DFT results

| compound | symmetry | theory | result |
|---|---|---|---|
| spinel ZnY<sub>2</sub>S<sub>4</sub> | - | r2SCAN + spin-orbit coupling | valence-band spin-orbit splitting Δ<sub>SO</sub> 0.094 eV; energy separation of the spin-split valence bands 0.00 meV; VB spin-splitting coefficient α 0.00 eV Å; spin splitting Δ<sub>CB</sub> 0.00 meV; k-linear conduction-band spin-splitting coefficient 0.00 eV Å |
| Ba2CaS3 | Immm | r2SCAN + spin-orbit coupling | valence-band spin-orbit splitting Δ<sub>SO</sub> 0.13 eV; energy separation of the spin-split valence bands 0.00 meV; VB spin-splitting coefficient α 0.00 eV Å; spin splitting Δ<sub>CB</sub> 0.00 meV; k-linear conduction-band spin-splitting coefficient 0.00 eV Å |
| Zn<sub>2</sub>RaAs<sub>2</sub> | I4/mmm, #139 | r2SCAN + spin-orbit coupling | valence-band spin-orbit splitting Δ<sub>SO</sub> 0.44 eV; energy separation of the spin-split valence bands 0.00 meV; VB spin-splitting coefficient α 0.00 eV Å; spin splitting Δ<sub>CB</sub> 0.00 meV; k-linear conduction-band spin-splitting coefficient 0.00 eV Å |
| RaMgBiH | P3m1 | r2SCAN + spin-orbit coupling | valence-band spin-orbit splitting Δ<sub>SO</sub> 1.58 eV; energy separation of the spin-split valence bands 2 meV; VB spin-splitting coefficient α 0.05 eV Å; spin splitting Δ<sub>CB</sub> 17 meV; k-linear conduction-band spin-splitting coefficient 0.64 eV Å |
| LiAgIn2Te4 | I-42m | r2SCAN + spin-orbit coupling | valence-band spin-orbit splitting Δ<sub>SO</sub> 0.68 eV; energy separation of the spin-split valence bands 0.00 meV; VB spin-splitting coefficient α 0.20 eV Å; spin splitting Δ<sub>CB</sub> 0.00 meV; k-linear conduction-band spin-splitting coefficient 0.21 eV Å |
| Cu2MgI4 | P-42m | r2SCAN + spin-orbit coupling | valence-band spin-orbit splitting Δ<sub>SO</sub> 0.34 eV; energy separation of the spin-split valence bands 0.00 meV; VB spin-splitting coefficient α 0.10 eV Å; spin splitting Δ<sub>CB</sub> 0.00 meV |
| Mg<sub>2</sub>CaS<sub>3</sub> | P-3m1, #164 | r2SCAN + spin-orbit coupling | valence-band spin-orbit splitting Δ<sub>SO</sub> 0.090 eV; energy separation of the spin-split valence bands 0.00 meV; VB spin-splitting coefficient α 0.00 eV Å; spin splitting Δ<sub>CB</sub> 0.00 meV; k-linear conduction-band spin-splitting coefficient 0.00 eV Å |
| chalcopyrite InAgTe<sub>2</sub> | - | r2SCAN + spin-orbit coupling | valence-band spin-orbit splitting Δ<sub>SO</sub> 0.65 eV; energy separation of the spin-split valence bands 2 meV; VB spin-splitting coefficient α 0.23 eV Å; spin splitting Δ<sub>CB</sub> 0.00 meV |
| MgCu<sub>2</sub>SiTe<sub>3</sub>S | Cm, #8 | r2SCAN + spin-orbit coupling | valence-band spin-orbit splitting Δ<sub>SO</sub> 0.33 eV; energy separation of the spin-split valence bands 7 meV; VB spin-splitting coefficient α 0.22 eV Å; spin splitting Δ<sub>CB</sub> 8 meV; k-linear conduction-band spin-splitting coefficient 0.25 eV Å |
| Sr<sub>3</sub>AsBrCl<sub>2</sub> | P4/mmm, #123 | r2SCAN + spin-orbit coupling | valence-band spin-orbit splitting Δ<sub>SO</sub> 0.19 eV; energy separation of the spin-split valence bands 0.00 meV; VB spin-splitting coefficient α 0.00 eV Å; spin splitting Δ<sub>CB</sub> 0.00 meV; k-linear conduction-band spin-splitting coefficient 0.00 eV Å |
| Ca<sub>6</sub>Si<sub>2</sub>NF | Fm-3m, #225 | r2SCAN + spin-orbit coupling | valence-band spin-orbit splitting Δ<sub>SO</sub> 0.025 eV; energy separation of the spin-split valence bands 0.00 meV; VB spin-splitting coefficient α 0.00 eV Å; spin splitting Δ<sub>CB</sub> 0.00 meV; k-linear conduction-band spin-splitting coefficient 0.00 eV Å |
| InAgGeTe<sub>4</sub> | I-4, #82 | r2SCAN + spin-orbit coupling | valence-band spin-orbit splitting Δ<sub>SO</sub> 0.72 eV; energy separation of the spin-split valence bands 0.00 meV; VB spin-splitting coefficient α 0.30 eV Å; spin splitting Δ<sub>CB</sub> 0.00 meV |